Simulation summary

La2Sc2In2O [I4/mmm] | r2SCAN meta-GGA | cell volume V: 348.7 Å³ | number of formula units Z: 2
Ag2SeBr6 [Fm-3m] | GGA-PBEsol | volume of the conventional unit cell (Z = 4): 966.7 Å³